Calculated properties

| compound | symmetry | method | result |
|---|---|---|---|
| cesium hydrogen sulfide | P2₁/m | r²SCAN | conventional cell volume 186.8 Å³; number of formula units Z 2 |
| In₃ZnBa | I4mm | MS-PBEl | unit cell volume (10 atoms) 275.9 Å³ |
| SnHf₂GeO₈ | C2/m | PBE | cell volume (24 atoms) 265.9 Å³; volume per atom 11.08 Å³ |
| Al₃Eu₂CaGe₃ | P6₃/mmc | PBE+U | unit cell volume (18 atoms) 434.2 Å³ |
| FeSi-type RuGe | - | r²SCAN | volume of the conventional unit cell 114.5 Å³; number of formula units Z 4; volume per atom 14.31 Å³ |
| rubidium dibromoiodate | I4/mcm | r2SCAN+rVV10 | unit cell volume (16 atoms) 629.4 Å³; volume per atom 39.34 Å³ |
| HgAuRe₂Ti₃ | Cmmm | r²SCAN | cell volume 455.3 Å³; number of atoms in the cell 28 |
| Li₅HF₄ | R-3m | PBEsol | volume of the conventional unit cell (hexagonal axes, 30 atoms) 241.4 Å³; volume per atom 8.046 Å³ |
| NbWCd₂N₄ | P-6m2 | PBEsol | unit cell volume 92.19 Å³; number of atoms in the cell 8 |
| Ru4GeSn | P-6m2 | MACE-MPA-0 (machine-learned potential) | volume of the conventional unit cell 90.28 Å³; number of formula units Z 1; volume per atom 15.05 Å³ |
| Zr₄CuLiS₈ | F-43m | PBE | unit-cell volume (56 atoms) 1161 Å³ |
| RuPt3Al4 | P4/mmm | r²SCAN | unit cell volume 112.2 Å³; number of formula units Z 1 |
| SnSi₂O₆ | C2 | PBEsol+D3 | unit cell volume (18 atoms) 231.4 Å³ |
| LiRbGeF₆ | P312 | PBE0 | unit cell volume (Z = 1) 141.7 Å³ |
| Sc3Si4Bi3 | P21/m | r2SCAN+rVV10 | unit-cell volume 1822 Å³; number of atoms in the cell 80; volume per atom 22.78 Å³ |
| zincblende SiGe | - | PBEsol | volume of the conventional unit cell 171.6 Å³; number of formula units Z 4 |
| LiNaSe | P4/nmm | r²SCAN | cell volume V (Z = 2) 119.6 Å³ |
| Ac₂SeTeBr₂ | P-3m1 | PBEsol | conventional cell volume 181.9 Å³; number of formula units Z 1 |
| ZnHg₄Te₅ | R3m | r2SCAN+rVV10 | cell volume (hexagonal axes) 1001 Å³; number of formula units Z 3; volume per atom 33.38 Å³ |
| Ga₃Cu₂Ca | P6/mmm | r²SCAN | unit cell volume (Z = 1) 99.24 Å³; volume per atom 16.54 Å³ |
| TaGdB₄ | P6/mmm | r²SCAN | unit-cell volume 62.76 Å³; number of atoms in the cell 6 |
| PtPN | P2₁3 | MS-PBEl | conventional cell volume 146.6 Å³; number of formula units Z 4 |
| GeSiO₄ | Cmmm | PW91 | unit cell volume 106.8 Å³; number of formula units Z 2; volume per atom 8.896 Å³ |
| TaO | P4/nmm | r²SCAN | volume of the conventional unit cell 45.94 Å³; number of formula units Z 2 |